DFT results

B1 C1 W3 in No. 63
functional: DFT-r2SCAN
calculated band-gap energy: 0.00 eV

P2 Ru1 Zr1 in No. 36
functional: r2SCAN+rVV10
enthalpy of formation: -1.07 eV per atom

C₂₄H₁₄ in No. 14
functional: r2SCAN + spin-orbit coupling
valence-band spin-splitting energy: 0.00 meV
valence-band spin-splitting coefficient α: 0.00 eV Å
energy separation of the spin-split conduction bands: 0.00 meV
conduction-band spin-splitting constant α: 0.00 eV Å

Al1 Ga4 Zn7 in No. 164
functional: DFT-r2SCAN
closest Zn–Zn contact distance: 2.64 Å
closest Zn–Al contact distance: 2.72 Å
closest Zn–Ga contact distance: 2.74 Å

Ag1 Ba8 Ir1 Pt2 in No. 10
functional: DFT-r2SCAN
product of resistivity and electron mean free path along the least favourable axis: 85.2 ×10⁻¹⁶ Ω m²

hexagonal close-packed ruthenium metal, ε_[112̄0] = -1.5%, uniaxial
functional: PET-OMAD-S (machine-learned potential)
remark: without LO-TO splitting
highest phonon wavenumber at q = 0 (without LO–TO splitting): 252 cm^-1

La1 O4 Sc2 in No. 63
functional: DFT-r2SCAN
V/N: 12.7 Å^3/atom

Au1 N2 Ni6 Zn1 in No. 225
functional: r2SCAN + spin-orbit coupling
m_L(Ni) with spins along the a direction: 0.012 μ_B

Ge2 Ir1 Pd1 in No. 31
functional: DFT-r2SCAN
calculated band-gap energy: 0.00 eV

As2 Co1 O6 in No. 162
functional: r2SCAN+U
MFP above which phonons contribute half of κ_L at room temperature from the Boltzmann transport equation with r²SCAN+U: 49.7 nm
four-phonon scattering fraction for heat-carrying modes at room temperature from the Boltzmann transport equation with r2SCAN+U: 4.3 %
relative increase in r²SCAN+U κ_ph at room temperature with isotope scattering switched off: 0.12 %

CeCoGe3 in I4mm
functional: DFT-r2SCAN
plasma frequency ω_p: 2.34 eV
RMS Fermi velocity: 3.04 ×10⁵ m/s
product of resistivity and mean free path: 29.6 ×10⁻¹⁶ Ω m²
minimum plasma frequency: 2.19 eV
Drude plasma energy (maximum over directions): 2.61 eV
resistivity scaling figure of merit ρλ for the best axis: 24.4 ×10⁻¹⁶ Ω m²

diiron nitride in No. 2
functional: DFT-r2SCAN
iron 3d density of states at the Fermi energy per eV per iron atom: 0.61
nitrogen 2p density of states at the Fermi energy per eV per nitrogen atom: 0.096

Co2 Ga1 Zn1(0 0 1) surface in No. 139, top layer half a plane of Co, then ZnGa
functional: DFT-r2SCAN
workfunction: 4.16 eV

In6 Se7 in No. 11, hole transport
functional: r2SCAN + spin-orbit coupling
remark: The undoped crystal's own electrons and holes change the coefficient by 10 μV/K or more up to 10¹⁹ per cm³ at 300 K, up to 10¹⁹ at 600 K and up to 10²⁰ at 900 K, and the second set's often at heavier doping and lower temperature too. Those values, of which some even have their sign reversed, hang on the gap, and on giving electrons and holes the same relaxation time. r2SCAN usually makes a gap too narrow. HSE06 gives these bands a gap of 0.30 eV
Seebeck coefficient (1e+18 cm⁻³ doping, 900 K): -63 μV/K
Seebeck coefficient (1e+19 cm⁻³ doping, 900 K): -28 μV/K
Seebeck coefficient (1e+20 cm⁻³ doping, 900 K): 118 μV/K
Seebeck coefficient (1e+21 cm⁻³ doping, 900 K): 57 μV/K

Li1 Np2 Rb3 Se6 in No. 12
functional: r2SCAN+rVV10
enthalpy of formation: -1.59 eV per atom

Ni3O4 in Fd-3m, (100) surface, ending in half a plane of Ni over Ni2O4
functional: DFT-r2SCAN
outward shift δz of outer Ni atoms with respect to mid-slab: -1.13 Å

chalcopyrite ZnSiSb₂, Tm substituting for Zn, in the growth regime where the defect forms most readily
functional: r2SCAN+rVV10 with HSE06 band edges
formation energy (E_F = E_g/2): 2.68 eV

ZnAlB in P3m1
functional: DFT-r2SCAN
color coordinate L*: 89
CIE a*: 1
CIELAB b* (+ yellow, − blue): -1
CIELAB chroma C*: 2

Ta8W2Mo in C2/m
functional: DFT-r2SCAN
color coordinate L*: 77
CIE a*: 0.00
CIELAB b* (+ yellow, − blue): 2
CIELAB chroma C*: 2

La3 Ru1 Sn1 in No. 2
functional: DFT-r2SCAN
V_zz(Ru): -13.4 ×10²¹ V/m²
η_Q(Ru): 0.83
Ru quadrupolar coupling magnitude: 149 MHz
highest Ru NQR frequency: 40.6 MHz
V_zz(Sn): 5.86 ×10²¹ V/m²
η_Q(Sn): 0.39

Si₉₀O₁₀ glass (2.385 g/cc)
functional: r2SCAN+rVV10
remark: a learned potential made the glass; this method failed its lab check; its conductivities tend to be low
vibrational thermal conductivity at 100 K in the Allen–Feldman model: 0.442 W/m-K
vibrational thermal conductivity at 150 K in the Allen–Feldman model: 0.580 W/m-K
vibrational thermal conductivity at 200 K in the Allen–Feldman model: 0.659 W/m-K
vibrational thermal conductivity at 250 K in the Allen–Feldman model: 0.705 W/m-K
vibrational thermal conductivity at 400 K in the Allen–Feldman model: 0.766 W/m-K
vibrational thermal conductivity at 500 K in the Allen–Feldman model: 0.782 W/m-K

Na3HoCl6 in P21/c
functional: r2SCAN+rVV10
energy separation ΔE to the next valence band: 0.00 eV

Au2 Ba1 S1 Se3 Sn1 in No. 1
functional: r2SCAN+rVV10
vibrational free energy at 50 K: 22 meV per atom
vibrational free energy at 100 K: 14 meV per atom
vibrational free energy at 200 K: -16 meV per atom
vibrational free energy at 298 K: -56 meV per atom
vibrational free energy at 600 K: -225 meV per atom
vibrational free energy at 1000 K: -507 meV per atom

Mn2 Ni9 Te1 in No. 123
functional: DFT-r2SCAN
calculated fundamental gap including spin–orbit effects: 0.00 eV

F6 Pt1 Sc1 in No. 2
functional: DFT-HSE06
lowest optical-branch frequency at the BZ center (negative for an imaginary mode): 75.63 cm^-1

Cu6 La2 Sr1(101̄0) surface in No. 191, 19.1 Å slab
functional: HSEsol
remark: doubtful: it includes the strain energy of another functional's geometry
surface energy σ: 1.18 J/m²

Zn2Si2As3P in C2, electrons
functional: r2SCAN + spin-orbit coupling
Seebeck coefficient (1e+18 cm⁻³ doping, 300 K): -481 μV/K
Seebeck coefficient (1e+19 cm⁻³ doping, 300 K): -288 μV/K
Seebeck coefficient (1e+20 cm⁻³ doping, 300 K): -125 μV/K
Seebeck coefficient (1e+21 cm⁻³ doping, 300 K): -40 μV/K

La1 Sc1 Te3 in No. 62
functional: r2SCAN+rVV10
Sc quadrupolar coupling magnitude: 7.51 MHz
highest Sc NQR frequency: 1.60 MHz

Bi2 S1 Se2 in No. 62, N substituting for S
functional: r2SCAN+rVV10 with HSE06 band edges
charge-state transition level (2+/3+) referenced to the VBM: 0.40 eV
charge-state transition level (2+/3+) under the CBM: 1.14 eV
charge-state transition level (+/2+) referenced to the VBM: 0.54 eV
charge-state transition level (+/2+) under the CBM: 1.00 eV
charge-state transition level (-/+) referenced to the VBM: 0.56 eV
charge-state transition level (-/+) under the CBM: 0.98 eV

Ag1 In3 La2 in No. 156, at p = 1.5 GPa
functional: SCAN
mean density of states in a window of roughly ±0.2 eV centred on E_F: 0.148 states/eV per atom

InGa2AlO6 in C2/c, (100) surface, ending in Ga over O, from the bulk band edges
functional: DFT-HSE06
surface ionization potential (IP): 8.59 eV

Ba1 Pd1 Sb1 Sn1 in No. 63
functional: r2SCAN+rVV10
density of states at the Fermi level: 0.41 per eV per atom